We ran r2SCAN on CoPt3 in P-6m2, no. 187 and found that its DOS(E_F) (with SOC) is 0.99 per eV per atom and its SOC-corrected cohesive energy is 5.06 eV per atom. We ran r2SCAN on Au2CLa8Ru in P-1, no. 2 and found that its DOS(E_F) (with SOC) is 0.80 per eV per atom. When C3Cr2P3Ta4 in C2/c, no. 15 is calculated with r2SCAN, the DOS(E_F) (with SOC) is 0.31 per eV per atom and the SOC-corrected cohesive energy is 6.46 eV per atom. When Ir4Ta3Zn in P4/mmm, no. 123 is calculated with r2SCAN, the DOS(E_F) (with SOC) is 0.77 per eV per atom and the SOC-corrected cohesive energy is 6.78 eV per atom. We ran r2SCAN on Ag2Au8Zn in C2/m, no. 12 and found that its DOS(E_F) (with SOC) is 0.26 per eV per atom. When CaPd4Bi12 in Im-3 is calculated with r2SCAN+rVV10, the DOS(E_F) (with SOC) is 0.42 per eV per atom. We ran r2SCAN on Au4Pd5Zn in P4/mmm, no. 123 and found that its DOS(E_F) (with SOC) is 0.42 per eV per atom. When Y3Mg3PtAl2 in P-62m is calculated with r2SCAN, the DOS(E_F) (with SOC) is 0.63 per eV per atom and the SOC-corrected cohesive energy is 3.87 eV per atom.